crystal  space group  system  functional  remark  result
Tl2PaI2Br4  C2/m  -  r2SCAN+rVV10 shifted to the HSE06 gap  -  refractive index nb at 589 nm 2.01; refractive index at 589 nm nearly normal to the bc plane 2.03; index of refraction at 589 nm for light polarized 9° from the c-axis 2.04
ZnC4N2H14Br4  P2_1/c  -  r2SCAN+D4  -  total magnetic moment per atom 0.0 Bohr magnetons per atom
amorphous BCN:H (45 at.% B, 5 at.% C, 40 at.% N and 10 at.% H, mass density 2.497 g cm⁻³)  -  -  r2SCAN+rVV10  a learned potential made the glass; this method failed its lab check; its conductivities tend to be low  thermal conductivity (Allen-Feldman, 300 K) 1.64 W/(m K); thermal diffusivity α at room temperature 0.749 mm²/s
Cs3KTh2Te6  C2/m  -  r2SCAN+rVV10  -  ⟨q_Bader⟩(Cs) 0.76 e; ⟨q_Bader⟩(K) 0.79 e; ⟨q_Bader⟩(Th) 2.06 e; ⟨q_Bader⟩(Te) -1.20 e
V4Si4O13  P-1  -  HSE06  -  maximum absolute local magnetic moment on V (atomic-sphere integration) 2.24 Bohr magnetons
La6In5Ga  Cmmm  -  r²SCAN  -  imaginary part of the dielectric constant due to interband transitions at 0.5 eV 15; imaginary part of the dielectric constant due to interband transitions at 0.75 eV 34; imaginary part of the dielectric constant due to interband transitions at 1 eV 54; imaginary part of the dielectric constant due to interband transitions at 1.25 eV 46; imaginary part of the dielectric constant due to interband transitions at 1.5 eV 35; imaginary part of the dielectric constant due to interband transitions at 2 eV 22
BaCuAs  P6_3/mmc  -  r2SCAN with spin–orbit coupling  The undoped crystal's own electrons and holes change the coefficient by 10 μV/K or more up to 10²⁰ per cm³ at 300 K, up to 10²⁰ at 600 K and up to 10²⁰ at 900 K, and the second set's often at heavier doping and lower temperature too. Those values, of which some even have their sign reversed, hang on the overlap, and on giving electrons and holes the same relaxation time. r2SCAN can close a real gap. HSE06 gives these bands a gap of 0.10 eV  intrinsic a-axis conductivity normalised by the relaxation time τ at room temperature 19 ×10¹⁸ per Ω m s; intrinsic a-axis conductivity normalised by the relaxation time τ at 600 K 23 ×10¹⁸ per Ω m s; intrinsic a-axis conductivity normalised by the relaxation time τ at 900 K 29 ×10¹⁸ per Ω m s; intrinsic σ/τ along c at room temperature 6.8 ×10¹⁸ per Ω m s; intrinsic σ/τ along c at 600 K 8.0 ×10¹⁸ per Ω m s; intrinsic σ/τ along c at 900 K 9.4 ×10¹⁸ per Ω m s
Hf5Sb3(101) surface  I4/mcm  -  r²SCAN  -  work function Φ 3.9 eV
P63mc CuI(11-20) on Fd-3m ZnAl2S4(100)  -  -  r2SCAN+rVV10 with HSE06 band edges  -  valence band discontinuity ΔEv (positive if higher in CuI) 2.20 eV; conduction band discontinuity ΔEc (positive if higher in CuI) 1.38 eV
SnBiTe3  R-3  -  HSE06+D3(BJ)  -  computed Eg^dir 0.458 eV; hole effective mass (harmonic mean over directions) 0.189 m_0; G_VRH 18.48 GPa; Hill-averaged Young's modulus 46.44 GPa; elastic constant C11 66.77 GPa; elastic constant C12 18.27 GPa
Nb6MnRh  Pm-3  -  r²SCAN  -  mean atoms-in-molecules (AIM) basin volume for Nb 16.5 Å3; mean atoms-in-molecules (AIM) basin volume for Mn 16.1 Å3; mean atoms-in-molecules (AIM) basin volume for Rh 21.4 Å3
NiAu5  Cmmm  -  r²SCAN  -  density of states at the Fermi level 0.43 per eV per atom
film of amorphous Si0.7Y0.3O1.85 on GaAs  -  -  r2SCAN with hybrid band edges  a learned potential made the glass; this method failed its lab check  conduction band discontinuity ΔEc (positive if higher in Si0.7Y0.3O1.85) 2.963 eV; valence band discontinuity ΔEv (positive if higher in GaAs) 3.616 eV
InGa2Te3  C2/m  N on Te's site, site 4i at 0.15 0 0.05, in the growth that favours it most  r2SCAN+rVV10 with HSE06 band edges  -  formation energy at the VBM for charge state +1 2.67 eV; formation energy at the VBM for charge state 0 2.68 eV; formation energy at the VBM for charge state -1 2.91 eV
Mn3Nb(PO4)4  P1  -  HSE06  -  maximum absolute local magnetic moment on Mn (atomic-sphere integration) 4.18 Bohr magnetons
1T-TiSe2  -  Au-for-Ti substitution, 1 in 9  rev-vdW-DF2  doubtful: it includes the strain energy of another functional's geometry  energy of substitution 4.4 eV